[r2SCAN] Au5InSi (space group P4/mmm): crystal density = 14.75 g cm⁻³, ΔE vs. competing phases = 27 meV per atom, cohesive energy (E_coh) = 3.52 eV atom⁻¹, DOS at EF = 0.29 per eV per atom
[r2SCAN] Ca2MnAs2 (space group #36) (remark: without LO-TO splitting): ω_max(Γ) = 250 cm⁻¹
[SevenNet-0 (machine-learned potential)] KYLuF7 (space group #38) (remark: doubtful: the cell and its end members may not have kept one structure): excess enthalpy over a mechanical mixture of Cmmm KY2F7 and Cmmm KLu2F7 = 2.833 meV per atom
[r2SCAN] Al2GeSe (space group #122), (001) surface, terminated by a half-occupied layer of Al, with GeSe beneath: filled surface-state position with respect to the VB maximum = 0.25 eV, unoccupied surface-state depth (Ec − Ess) = 0.34 eV, mean in-plane tensile surface stress = -0.2 N/m
[optB88-vdW] K2GaF5 (space group #123), with the lattice vectors of K2AlF5: computed direct band gap = 5.728 eV
[r2SCAN] La4Y3In4 (space group #71): plasma energy ħω_p = 2.68 eV, r.m.s. Fermi speed = 3.21 ×10⁵ m/s, ρ0λ product = 25.6 ×10⁻¹⁶ Ω m², minimum plasma energy ħω_p = 1.36 eV, largest principal plasma frequency = 4.00 eV, electrical resistivity times electron mean free path (ρ·λ) for transport along the best axis = 12.9 ×10⁻¹⁶ Ω m²
[r2SCAN] Sr3Rh2Ga2 (space group Pbcm): Vzz at the Rh nucleus = -8.48 ×10²¹ V/m², (Vxx − Vyy)/Vzz at the Rh site = 0.63
[r2SCAN] ZrPd12Sn3 (space group #123): real part of the dielectric constant at a wavelength of 633 nm = -3.8, imaginary dielectric function ε2(633 nm) = 34
[PBEsol] NaBaHgSb (space group F-43m): Poisson's ratio from the Hill-averaged bulk and shear moduli = 0.317, isotropic aggregate VP = 2.660 km s⁻¹, polycrystalline shear wave velocity = 1.378 km s⁻¹, Debye characteristic temperature from elastic data = 146.2 K
[the study of doping limits (r2SCAN+rVV10, against HSE06's band edges)] thallium(I) oxide (Tl2O) (space group #164): p-type doping limit above the VBM = 0.01 eV, n-type doping limit below the CBM = -0.88 eV
[r2SCAN] VRhPt2 (space group #123): V 3d electron count per atom (filled states) = 3.7, centroid of the occupied V 3d PDOS (EF = 0) = -2.34 eV, Rh 4d electron count per atom (filled states) = 8.3, centroid of the occupied Rh 4d PDOS (EF = 0) = -3.02 eV, Pt 5d electron count per atom (filled states) = 8.9, centroid of the occupied Pt 5d PDOS (EF = 0) = -4.10 eV
[r2SCAN+rVV10] Ba2As2S5 (space group #29): Ba 5p electron count per atom (filled states) = 6.0, occupied Ba 5p band centre relative to the VBM = -12.33 eV, As 4s electron count per atom (filled states) = 1.7, occupied As 4s band centre relative to the VBM = -10.68 eV, As 4p electron count per atom (filled states) = 2.8, S 3p electron count per atom (filled states) = 4.8